FeNi2Ge (Fm-3m)
functional: DFT (r2SCAN)
volume of the conventional unit cell: 186.3 Å³
number of formula units Z: 4

Ga5P4Sb (Imm2)
functional: SG4
volume of the conventional unit cell: 427.9 Å³
number of atoms in the cell: 20
volume per atom: 21.40 Å³

LiBaAs (P-6m2)
functional: DFT (r2SCAN)
volume of the conventional unit cell (Z = 1): 81.69 Å³

SrLaO2Br (Cmmm)
functional: r2SCAN+D3
volume of the conventional unit cell (Z = 4): 446.8 Å³

Ti3Nb4C (C2/m)
functional: r2SCAN+rVV10
volume of the conventional unit cell: 254.7 Å³
number of atoms in the cell: 16
volume per atom: 15.92 Å³

Hg3CdS4 (P-43m)
functional: r2SCAN+rVV10
volume of the conventional unit cell: 203.7 Å³
number of atoms in the cell: 8
volume per atom: 25.46 Å³

ReGaGe (I4mm)
functional: DFT (r2SCAN)
volume of the conventional unit cell (6 atoms): 86.46 Å³

WRh2Ga (I4/mmm)
functional: MACE-MPA-0 (machine-learned potential)
volume of the conventional unit cell: 115.9 Å³
number of atoms in the cell: 8
volume per atom: 14.49 Å³

BiSb3SeTe5 (Cm)
functional: r2SCAN+D3(BJ)
volume of the conventional unit cell: 649.4 Å³
number of atoms in the cell: 20
volume per atom: 32.47 Å³

Ru2PtNiAl4 (Pmm2)
functional: DFT (PBEsol)
volume of the conventional unit cell: 104.6 Å³
number of formula units Z: 1
volume per atom: 13.08 Å³

TaRh2 (Cmcm)
functional: hybrid DFT (HSE06)
volume of the conventional unit cell: 178.5 Å³
number of formula units Z: 4
volume per atom: 14.88 Å³

InGaN2 (P3m1)
functional: DFT (PBEsol)
volume of the conventional unit cell (4 atoms): 53.59 Å³

Fe2Co4Pd3Pt3 (Cm)
functional: DFT (PBEsol)
volume of the conventional unit cell: 313.7 Å³
number of formula units Z: 2

PdSe2 (palladium diselenide) (Pa-3)
functional: PET-MAD-S 1.6 (machine-learned potential)
volume of the conventional unit cell (12 atoms): 245.8 Å³

K2NaGaAs2 (Ibam)
functional: r2SCANh
volume of the conventional unit cell (24 atoms): 654.5 Å³

Ga2Se3 (digallium triselenide) (P61)
functional: DFT (PBEsol)
volume of the conventional unit cell: 739.5 Å³
number of atoms in the cell: 30

Zn2SSe (Cm)
functional: DFT (PBEsol)
volume of the conventional unit cell: 165.8 Å³
number of formula units Z: 2

PtNi3Si4 (P21/m)
functional: DFT (r2SCAN)
volume of the conventional unit cell: 203.5 Å³
number of atoms in the cell: 16

Ga2Si2O7 (P-1)
functional: DFT (r2SCAN)
volume of the conventional unit cell: 120.9 Å³
number of formula units Z: 1
volume per atom: 10.99 Å³

CdHgS2 (P3m1)
functional: DFT (PBEsol)
volume of the conventional unit cell: 100.7 Å³
number of formula units Z: 1
volume per atom: 25.17 Å³

B2NP (P-4m2)
functional: r2SCAN-L
volume of the conventional unit cell: 69.12 Å³
number of formula units Z: 2

Ta55Sb8Se10 (I4/mmm)
functional: DFT (r2SCAN)
volume of the conventional unit cell: 2857 Å³
number of atoms in the cell: 146
volume per atom: 19.57 Å³

Ir (iridium)
functional: DFT (r2SCAN)
volume of the conventional unit cell: 56.80 Å³
number of atoms in the cell: 4
volume per atom: 14.20 Å³

Ti3Rh3Pt3Cu2Pd (P-1)
functional: hybrid DFT (HSE06)
volume of the conventional unit cell (Z = 1): 167.8 Å³
volume per atom: 13.98 Å³